Calculations on CrScBC [P63mc, hexagonal] with r2SCAN yield a cell volume of 86.80 Å³ and a number of atoms in the cell of 8.

With PBE, we obtain for LaTe [Pm-3m] a cell volume of 61.26 Å³ and a number of atoms in the cell of 2.

With r2SCAN, we obtain for TiHgCu2S4 [I-42m, tetragonal] a cell volume (16 atoms) of 322.7 Å³.

With TPSS, we obtain for cubic HfPbO3 [Pm-3m, cubic] a cell volume (Z = 1) of 70.30 Å³.

Calculations on AuCoCuSe3 [R3m, rhombohedral] with r²SCAN+rVV10 yield a cell volume (hexagonal axes, 18 atoms) of 348.7 Å³.

Calculations on AlZnAg2Se4 [I-4, tetragonal] with r²SCAN+rVV10 yield a cell volume (16 atoms) of 385.4 Å³.

Calculations on Ta2MgO5 [Cmcm, orthorhombic] with CHGNet 0.3.0 (machine-learned potential) (remark: doubtful: it relaxed to a cell whose proportions differ from the given one's by over 8%) yield a cell volume of 448.1 Å³ and a number of formula units Z of 4.

Calculations on TaHf4N4H [I4/m, tetragonal] with PBEsol yield a cell volume (20 atoms) of 221.6 Å³ and a volume per atom of 11.08 Å³.

Calculations on Mg2In4SbAs [Cc] with PET-OMat-S (machine-learned potential) yield a cell volume of 854.4 Å³ and a number of atoms in the cell of 32.

Calculations on Al2MnBO6 [P21, monoclinic] with r²SCAN+U yield a cell volume (20 atoms) of 174.4 Å³.

Calculations on ScNbRuIn [P4mm] with BEEF-vdW yield a cell volume of 76.13 Å³ and a number of atoms in the cell of 4.

With PBEsol, we obtain for BeAg2TiSe4 [I-4] a cell volume (16 atoms) of 360.2 Å³ and a volume per atom of 22.51 Å³.

Calculations on V6CrMg6LiO14 [R-3, rhombohedral] with r²SCAN+U yield a cell volume (hexagonal axes, Z = 3) of 799.7 Å³ and a volume per atom of 9.520 Å³.

With r2SCAN, we obtain for La6Si11 [P21/c, monoclinic] a cell volume (68 atoms) of 1542 Å³.

With HSE06, we obtain for LaCu2BiO2Se2 [P4mm] a cell volume (Z = 1) of 142.2 Å³ and a volume per atom of 17.78 Å³.

Calculations on Al2TeSSe [Cc, monoclinic] with PET-MAD-S 1.6 (machine-learned potential) yield a cell volume of 576.2 Å³ and a number of formula units Z of 4.

Calculations on SnZnCa [P63/mmc, hexagonal] with PET-OMAD-S (machine-learned potential) yield a cell volume (6 atoms) of 142.5 Å³ and a volume per atom of 23.76 Å³.

With r2SCAN, we obtain for C14 Laves phase Tc2Sc a cell volume (12 atoms) of 201.1 Å³.

Calculations on HgSrSi [P63/mmc, hexagonal] with PET-OMat-S (machine-learned potential) yield a cell volume of 160.9 Å³ and a number of atoms in the cell of 6.

Calculations on Be2V [Fd-3m, cubic] with r2SCAN yield a cell volume (24 atoms) of 231.4 Å³.

Calculations on Sc2La [P-3m1, trigonal] with r2SCAN yield a cell volume of 171.8 Å³ and a number of atoms in the cell of 6.

Calculations on c-BN with r²SCAN+D3(BJ) yield a cell volume of 46.85 Å³, a number of atoms in the cell of 8 and a volume per atom of 5.856 Å³.

With r²SCAN+rVV10, we obtain for Ca2Pd2Ga [C2/c] a cell volume (20 atoms) of 420.0 Å³ and a volume per atom of 21.00 Å³.

With PBEsol, we obtain for WTiN2 [P-6m2, hexagonal] a cell volume of 39.02 Å³, a number of atoms in the cell of 4 and a volume per atom of 9.754 Å³.

With AM05, we obtain for tetragonal LaOCl [P4/nmm, tetragonal] a cell volume (Z = 2) of 114.8 Å³.

With r²SCAN+U, we obtain for Ba2ScWO6 [R-3m] a cell volume (hexagonal axes, Z = 3) of 413.7 Å³ and a volume per atom of 13.79 Å³.

With PBEsol, we obtain for WSnO5 [I4mm, tetragonal] a cell volume (Z = 2) of 260.3 Å³.

Calculations on GaY6Te5 [C2/m, monoclinic] with r²SCAN+D3(BJ)-ATM yield a cell volume of 687.6 Å³ and a number of atoms in the cell of 24.

With MACE-MPA-0 (machine-learned potential), we obtain for Cd3ZnS3Se [Amm2, orthorhombic] a cell volume of 409.4 Å³ and a number of atoms in the cell of 16.

With r2SCAN, we obtain for ErSm2CeN4 [P2/m, monoclinic] a cell volume (8 atoms) of 124.4 Å³.

With PBEsol, we obtain for Lu2CaO4 [Fd-3m, cubic] a cell volume of 825.4 Å³ and a number of atoms in the cell of 56.

Calculations on In3Al3As2PBi3 [Cm, monoclinic] with PET-OMat-S+D3(BJ) (machine-learned potential) yield a cell volume (Z = 2) of 713.5 Å³.